| compound | symmetry | theory | result |
|---|---|---|---|
| MgCdSe2 | P4/mmm | rSCAN | cell volume 87.67 Å³; number of formula units Z 1; volume per atom 21.92 Å³ |
| Pb5ZrV4O15 | Pmm2 | PBE+U | volume of the conventional unit cell (Z = 1) 368.0 Å³ |
| chalcopyrite BeCN2 | I-42d | r²SCAN+rVV10 | unit cell volume (Z = 4) 97.28 Å³ |
| ZrNi4Au | F-43m | HSE06 | volume of the conventional unit cell 310.5 Å³; number of atoms in the cell 24 |
| AlB2-type magnesium diboride | - | r²SCAN-L | cell volume V 28.32 Å³; number of formula units Z 1 |
| rocksalt titanium nitride | Fm3̄m | GFN1-xTB (tight binding) | conventional cell volume (Z = 4) 73.32 Å³ |
| BeZnGe₂As₂P₂ | C2 | PBE+D3 | unit cell volume (16 atoms) 323.4 Å³ |
| Mn₃Fe₃Pb₂ intermetallic | P6̄m2 | PBEsol | unit cell volume 112.4 Å³; number of atoms in the cell 8 |
| LuSbBr₃ | P3̄ | r²SCAN+rVV10 | unit cell volume 1020 Å³; number of formula units Z 6; volume per atom 34.00 Å³ |
| C14 HfAl₂ | - | B3LYP | cell volume (12 atoms) 209.6 Å³ |
| antifluorite K2Se | Fm-3m | MACE-MPA-0 (machine-learned potential) | conventional cell volume (12 atoms) 463.7 Å³ |
| DyP (dysprosium phosphide) | Fm3̄m | r²SCAN+rVV10 | conventional cell volume (8 atoms) 179.9 Å³; volume per atom 22.49 Å³ |